First-principles data

1. Al₄Zn₂Ba in No. 65: r2SCAN unscreened plasma energy of the conduction electrons 5.87 eV, minimum Drude plasma frequency over polarization directions 3.90 eV, lowest plasmon excitation energy 12.09 eV, plasmonic quality factor −ε_1/ε_2 at 633 nm 0.75, solar absorptivity of the opaque material 28 %, daylight transmittance of a 10 nm film 18 %
2. Pt₅KGe₂ in No. 71: r2SCAN unscreened plasma energy of the conduction electrons 4.42 eV, minimum Drude plasma frequency over polarization directions 3.47 eV, lowest plasmon excitation energy 13.85 eV, plasmonic quality factor −ε_1/ε_2 at 633 nm 0.10, solar absorptivity of the opaque material 41 %, daylight transmittance of a 10 nm film 22 %
3. AgScSb₂ in No. 129: r2SCAN unscreened plasma energy of the conduction electrons 4.57 eV, minimum Drude plasma frequency over polarization directions 2.41 eV, lowest plasmon excitation energy 14.76 eV, solar absorptivity of the opaque material 42 %, daylight transmittance of a 10 nm film 22 %, width of the energy range where the principal components of Re ε differ in sign 0.22 eV
4. AuPt₄La₂Si₃ in No. 115: r2SCAN unscreened plasma energy of the conduction electrons 4.33 eV, minimum Drude plasma frequency over polarization directions 2.67 eV, lowest plasmon excitation energy 14.73 eV, plasmonic quality factor −ε_1/ε_2 at 633 nm 0.15, solar absorptivity of the opaque material 43 %, daylight transmittance of a 10 nm film 34 %
5. rock-salt protactinium nitride: r2SCAN unscreened plasma energy of the conduction electrons 4.61 eV, lowest plasmon excitation energy 13.90 eV, plasmonic quality factor −ε_1/ε_2 at 633 nm 0.47, solar absorptivity of the opaque material 48 %, daylight transmittance of a 10 nm film 44 %, average imaginary part of the interband relative permittivity (800–2500 nm) 16
6. AlPt₃Ca₂Ge₄ in No. 115: r2SCAN unscreened plasma energy of the conduction electrons 5.05 eV, minimum Drude plasma frequency over polarization directions 4.01 eV, lowest plasmon excitation energy 15.41 eV, plasmonic quality factor −ε_1/ε_2 at 633 nm 0.39, solar absorptivity of the opaque material 41 %, daylight transmittance of a 10 nm film 42 %
7. YSc6Mg in P-6m2: r2SCAN unscreened plasma energy of the conduction electrons 2.08 eV, minimum Drude plasma frequency over polarization directions 1.65 eV, lowest plasmon excitation energy 12.04 eV, plasmonic quality factor −ε_1/ε_2 at 633 nm 0.09, solar absorptivity of the opaque material 43 %, daylight transmittance of a 10 nm film 26 %
8. IrY₆S₅ in No. 12: r2SCAN unscreened plasma energy of the conduction electrons 2.30 eV, minimum Drude plasma frequency over polarization directions 2.02 eV, lowest plasmon excitation energy 12.75 eV, plasmonic quality factor −ε_1/ε_2 at 633 nm 0.07, solar absorptivity of the opaque material 57 %, daylight transmittance of a 10 nm film 55 %
9. Al₂RhRu in No. 225: r2SCAN unscreened plasma energy of the conduction electrons 6.45 eV, solar absorptivity of the opaque material 43 %, daylight transmittance of a 10 nm film 40 %, average imaginary part of the interband relative permittivity (800–2500 nm) 8.6
10. Zn₉Pd₂Ba in No. 141: r2SCAN unscreened plasma energy of the conduction electrons 3.55 eV, minimum Drude plasma frequency over polarization directions 3.47 eV, lowest plasmon excitation energy 11.52 eV, plasmonic quality factor −ε_1/ε_2 at 633 nm 0.71, solar absorptivity of the opaque material 29 %, daylight transmittance of a 10 nm film 25 %
11. Zn₄PdHf in No. 191: r2SCAN unscreened plasma energy of the conduction electrons 4.79 eV, minimum Drude plasma frequency over polarization directions 4.49 eV, lowest plasmon excitation energy 14.38 eV, plasmonic quality factor −ε_1/ε_2 at 633 nm 0.10, solar absorptivity of the opaque material 41 %, daylight transmittance of a 10 nm film 30 %
12. GaIn₂Co₂ in No. 71: r2SCAN unscreened plasma energy of the conduction electrons 5.62 eV, minimum Drude plasma frequency over polarization directions 4.61 eV, lowest plasmon excitation energy 13.84 eV, solar absorptivity of the opaque material 44 %, daylight transmittance of a 10 nm film 25 %, width of the energy range where the principal components of Re ε differ in sign 0.00 eV
13. RuFeTaTi in No. 216: r2SCAN unscreened plasma energy of the conduction electrons 3.94 eV, lowest plasmon excitation energy 10.23 eV, solar absorptivity of the opaque material 42 %, daylight transmittance of a 10 nm film 13 %, average imaginary part of the interband relative permittivity (800–2500 nm) 40
14. AlPt₂Sc in No. 47: r2SCAN unscreened plasma energy of the conduction electrons 5.85 eV, minimum Drude plasma frequency over polarization directions 4.18 eV, lowest plasmon excitation energy 17.11 eV, plasmonic quality factor −ε_1/ε_2 at 633 nm 0.30, solar absorptivity of the opaque material 40 %, daylight transmittance of a 10 nm film 34 %
15. GaInCa in No. 12: r2SCAN unscreened plasma energy of the conduction electrons 3.81 eV, minimum Drude plasma frequency over polarization directions 2.95 eV, lowest plasmon excitation energy 12.14 eV, solar absorptivity of the opaque material 41 %, daylight transmittance of a 10 nm film 14 %, width of the energy range where the principal components of Re ε differ in sign 0.00 eV
16. CuIrMg₂ in No. 123: r2SCAN unscreened plasma energy of the conduction electrons 6.21 eV, minimum Drude plasma frequency over polarization directions 3.64 eV, lowest plasmon excitation energy 14.92 eV, plasmonic quality factor −ε_1/ε_2 at 633 nm 0.35, solar absorptivity of the opaque material 33 %, daylight transmittance of a 10 nm film 28 %